Computed values

Within r2SCAN + spin-orbit coupling, Cs2LiPO4 in Cmc2_1, no. 36 is found to have a hole-band spin splitting of 2 meV and a spin-orbit-induced spin splitting in the conduction band of 0.00 meV.